Crystal	Symmetry	Theory	Result
BiMnO3	R3m	PBEsol	unit cell volume (hexagonal axes) 184.8 Å³; number of formula units Z 3
HgS2Zn	P63mc	PBEsol	unit cell volume 177.7 Å³; number of formula units Z 2; volume per atom 22.21 Å³
Ac2MgNi2	P4/mbm	r²SCAN	unit cell volume (10 atoms) 249.9 Å³; volume per atom 24.99 Å³
O7Ti6	R-3	r²SCAN	unit cell volume (hexagonal axes) 389.2 Å³; number of atoms in the cell 39
Ba2HgSOBr2	Cm	SevenNet-0 (machine-learned potential)	unit cell volume (14 atoms) 455.8 Å³
CuNa5O4	C2/m	PBEsol	unit cell volume (20 atoms) 276.0 Å³
NaLiLu2O4	I-4m2	AM05	unit cell volume 196.7 Å³; number of atoms in the cell 16
AlCo4Ni3	P4/mmm	r²SCAN	unit cell volume 87.73 Å³; number of formula units Z 1
S	I4/mmm	HSE06+D3(BJ)	unit cell volume 84.32 Å³; number of atoms in the cell 4
antifluorite Rb2Se	Fm-3m	PET-OMAD-S (machine-learned potential)	unit cell volume 502.7 Å³; number of formula units Z 4
CuMgTe2	Amm2	LDA	unit cell volume 183.3 Å³; number of atoms in the cell 8; volume per atom 22.91 Å³
O7Sb2Zn2	C2/c	r²SCAN	unit cell volume (Z = 4) 625.2 Å³
AlBaGe2In	P3m1	r2SCAN+SOC	unit cell volume 133.9 Å³; number of formula units Z 1
Mn2S4V	P-1	r²SCAN	unit cell volume (Z = 1) 122.4 Å³
Heusler Co2GaTi	-	B3LYP	unit cell volume 208.0 Å³; number of atoms in the cell 16; volume per atom 13.00 Å³
CdHfO3	Cm	SevenNet-0 (machine-learned potential)	unit cell volume (20 atoms) 257.5 Å³